DFT results

Compound, Theory, Unit cell volume (60 atoms) [Å³]
π-TmBO₃, r²SCAN, 625.8